{"formula": "chalcopyrite silver gallium sulfide", "xc": "hybrid DFT (HSE06)", "unit cell volume (Z = 4) [Å³]": 347.3}
{"formula": "Ba2Bi2O5", "sg": "Ima2", "xc": "MACE-MPA-0 (machine-learned potential)", "unit cell volume (36 atoms) [Å³]": 730.8}
{"formula": "LiBiO2", "sg": "P1", "xc": "DFT (r2SCAN)", "unit cell volume (16 atoms) [Å³]": 238.4, "volume per atom [Å³]": 14.90}
{"formula": "ordered Pd5Se0.5S0.5", "sg": "P-1", "xc": "hybrid DFT (HSE06)", "unit cell volume [Å³]": 180.8, "number of atoms in the cell": 12}
{"formula": "Ba3MgO4", "sg": "Cmmm", "xc": "SOGGA", "unit cell volume [Å³]": 288.7, "number of atoms in the cell": 16}
{"formula": "wurtzite InSb", "sg": "P63mc", "xc": "PET-MAD-S 1.6 (machine-learned potential)", "unit cell volume [Å³]": 139.8, "number of atoms in the cell": 4, "volume per atom [Å³]": 34.95}
{"formula": "BaGeCO", "sg": "P3m1", "xc": "SevenNet-0 (machine-learned potential)", "unit cell volume [Å³]": 70.77, "number of formula units Z": 1}
{"formula": "B4N3Sb", "sg": "P3m1", "xc": "GFN1-xTB (tight binding)", "unit cell volume (8 atoms) [Å³]": 71.48}
{"formula": "layered LiRhO2", "xc": "DFT-PBE", "unit cell volume (hexagonal axes, Z = 3) [Å³]": 117.2}
{"formula": "TiAs", "sg": "F-43m", "xc": "DFT-PBEsol", "unit cell volume (Z = 4) [Å³]": 184.3, "volume per atom [Å³]": 23.03}
{"formula": "C7H5N (benzonitrile)", "sg": "Pc", "xc": "HSE06+D3", "unit cell volume (26 atoms) [Å³]": 275.0}
{"formula": "MgPd6Ag5", "sg": "Cmmm", "xc": "DFT (r2SCAN)", "unit cell volume [Å³]": 382.3, "number of formula units Z": 2}
{"formula": "In3Al2P2Sb3", "sg": "Imm2", "xc": "DFT-PBE", "unit cell volume (20 atoms) [Å³]": 589.1}
{"formula": "CuCrS2 (copper chromium disulfide)", "sg": "P63/mmc", "xc": "DFT-PBEsol", "unit cell volume (8 atoms) [Å³]": 141.1}
{"formula": "beta-platinum dioxide", "xc": "r2SCAN+rVV10", "unit cell volume [Å³]": 63.66, "number of formula units Z": 2}
{"formula": "Fe6Ni2Pt", "sg": "C2/m", "xc": "DFT (r2SCAN)", "unit cell volume (18 atoms) [Å³]": 217.6}
{"formula": "AlSbO3", "sg": "Pcca", "xc": "hybrid DFT (HSE06)", "unit cell volume (Z = 4) [Å³]": 256.0}
{"formula": "Cr3AlC2 MAX phase", "xc": "DFT-PBEsol", "unit cell volume [Å³]": 120.5, "number of atoms in the cell": 12}
{"formula": "Si2N2O (disilicon dinitride oxide)", "sg": "Imm2", "xc": "PBE+D3(BJ)", "unit cell volume [Å³]": 120.2, "number of atoms in the cell": 10, "volume per atom [Å³]": 12.02}
{"formula": "ScRu2GeP", "sg": "I4mm", "xc": "DFT (LDA)", "unit cell volume [Å³]": 151.8, "number of atoms in the cell": 10}
{"formula": "Tl2U3OsO12", "sg": "Cm", "xc": "DFT (r2SCAN)", "unit cell volume (36 atoms) [Å³]": 658.8, "volume per atom [Å³]": 18.30}
{"formula": "NbRuCo2", "sg": "P4/mmm", "xc": "hybrid DFT (HSE06)", "unit cell volume [Å³]": 49.89, "number of atoms in the cell": 4, "volume per atom [Å³]": 12.47}
{"formula": "C5Si7", "sg": "Cm", "xc": "DFT-PBEsol", "unit cell volume (24 atoms) [Å³]": 288.5}
{"formula": "defect chalcopyrite zinc thiogallate", "sg": "I-4", "xc": "r2SCAN+rVV10", "unit cell volume [Å³]": 288.0, "number of formula units Z": 2}
{"formula": "AuBiAsBr", "sg": "R3m", "xc": "SevenNet-0+D3(BJ) (machine-learned potential)", "unit cell volume (hexagonal axes, Z = 3) [Å³]": 372.2}
{"formula": "Co3Pt2Fe3", "sg": "R-3m", "xc": "DFT-PBEsol", "unit cell volume (hexagonal axes) [Å³]": 294.1, "number of atoms in the cell": 24, "volume per atom [Å³]": 12.25}
{"formula": "W2MoSi6", "sg": "C222", "xc": "PET-OMat-S (machine-learned potential)", "unit cell volume (18 atoms) [Å³]": 244.5}
{"formula": "MgCoFeO4", "sg": "Imma", "xc": "DFT (r2SCAN)", "unit cell volume (28 atoms) [Å³]": 275.2}
{"formula": "L12 TiIr3", "xc": "r2SCAN+rVV10", "unit cell volume (4 atoms) [Å³]": 57.10}
{"formula": "Mg14NiFeO16", "sg": "Pmmm", "xc": "r2SCAN+U", "unit cell volume [Å³]": 298.9, "number of atoms in the cell": 32}
{"formula": "BaMn2As2 (barium manganese arsenide)", "sg": "I4/mmm", "xc": "r2SCAN+rVV10", "unit cell volume (Z = 2) [Å³]": 229.2, "volume per atom [Å³]": 22.92}
{"formula": "Sr3Mo2O5I2", "sg": "I4/mmm", "xc": "DFT (r2SCAN)", "unit cell volume [Å³]": 474.2, "number of formula units Z": 2, "volume per atom [Å³]": 19.76}